Simulation summary

Calculations on CsKPdCl4 (Pmmm) with LDA yield a shear modulus (Hill average) of 10.75 GPa, a Young's modulus (Hill average) of 27.45 GPa, a Poisson's ratio (Hill average) of 0.277, a longitudinal speed of sound in a polycrystal of 3.198 km/s and a transverse speed of sound in a polycrystal of 1.777 km/s.
Calculations on WSeS (Cm) with GFN1-xTB (tight binding) (remark: doubtful: it relaxed to a cell whose proportions differ from the given one's by over 8%) yield a shear modulus (Hill average) of 40.16 GPa, a Young's modulus (Hill average) of 98.23 GPa, an energy of mixing from WS2 and WSe2 in the R3m structure of -21.49 meV/atom and a Poisson's ratio (Hill average) of 0.223.
Calculations on Ga3AlP3N (Amm2) with GFN1-xTB (tight binding) yield a shear modulus (Hill average) of 36.14 GPa, a Young's modulus (Hill average) of 92.75 GPa, a Poisson's ratio (Hill average) of 0.283, a Vickers hardness (empirical estimate) of 5.457 GPa, a longitudinal speed of sound in a polycrystal of 5.782 km/s and a transverse speed of sound in a polycrystal of 3.179 km/s.
With HISS, we obtain for MgTiF6 (R-3) (remark: doubtful: the cell may not be fully relaxed) a shear modulus (Hill average) of 39.90 GPa, a Young's modulus (Hill average) of 91.62 GPa, an elastic constant C11 of 89.53 GPa, an elastic constant C12 of -1.20 GPa, an elastic constant C13 of 32.33 GPa and an elastic constant C33 of 94.87 GPa.
With BEEF-vdW, we obtain for CdHg2ZnTe4 (Amm2) a shear modulus (Hill average) of 12.76 GPa, a Young's modulus (Hill average) of 33.80 GPa, a highest zone-centre vibration of the computed cell of 142.2 cm⁻¹, an energy of mixing from Cd3ZnTe4 and Hg3ZnTe4 in the Amm2 structure of 1.169 meV/atom, a Poisson's ratio (Hill average) of 0.324 and a longitudinal speed of sound in a polycrystal of 2.792 km/s.
Calculations on Mn14FeGa (Amm2) with SevenNet-0 (machine-learned potential) yield a shear modulus (Hill average) of 45.03 GPa, a Young's modulus (Hill average) of 126.4 GPa, a Poisson's ratio (Hill average) of 0.403, a longitudinal speed of sound in a polycrystal of 5.739 km/s, a transverse speed of sound in a polycrystal of 2.311 km/s and an elastic Debye temperature of 350.2 K.
Calculations on TiAuAl (F-43m) with PBEsol yield a shear modulus (Hill average) of 58.23 GPa, a Young's modulus (Hill average) of 152.0 GPa, an elastic constant C11 of 185.3 GPa, an elastic constant C12 of 102.7 GPa and an elastic constant C44 of 73.30 GPa.
With PBEsol, we obtain for Sc2GaN3 (Pmmm) a shear modulus (Hill average) of 143.1 GPa, a Young's modulus (Hill average) of 350.3 GPa, a Poisson's ratio (Hill average) of 0.224, a longitudinal speed of sound in a polycrystal of 8.780 km/s and a transverse speed of sound in a polycrystal of 5.239 km/s.
With MACE-MPA-0 (machine-learned potential), we obtain for Li2CP2 (I4/mmm) (remark: doubtful: it relaxed to a cell whose proportions differ from the given one's by over 8%) a shear modulus (Hill average) of 2.75 GPa, a Young's modulus (Hill average) of 7.89 GPa, an elastic constant C11 of 24.34 GPa, an elastic constant C12 of 19.80 GPa, an elastic constant C13 of 18.55 GPa and an elastic constant C33 of 24.94 GPa.
Calculations on Ni6N (P-31m) with MACE-MPA-0 (machine-learned potential) yield a shear modulus (Hill average) of 84.34 GPa, a Young's modulus (Hill average) of 223.2 GPa, an elastic constant C11 of 340.2 GPa, an elastic constant C12 of 155.3 GPa, an elastic constant C13 of 143.3 GPa and an elastic constant C33 of 333.1 GPa.
With MACE-MPA-0 (machine-learned potential), we obtain for Ba2SrCu3O6 (C2/m) a shear modulus (Hill average) of 56.47 GPa, a Young's modulus (Hill average) of 142.6 GPa, a highest zone-centre vibration of the computed cell of 429.2 cm⁻¹, an energy of mixing from SrCuO2 and BaCuO2 in the P4/mmm structure of 10.96 meV/atom, a Poisson's ratio (Hill average) of 0.263 and a longitudinal speed of sound in a polycrystal of 5.409 km/s.
Calculations on Zn7Se6Te (R3m) with MACE-MPA-0 (machine-learned potential) yield a shear modulus (Hill average) of 24.20 GPa, a Young's modulus (Hill average) of 63.13 GPa, an elastic constant C11 of 92.48 GPa, an elastic constant C12 of 37.13 GPa, an elastic constant C13 of 30.76 GPa and an elastic constant C33 of 102.2 GPa.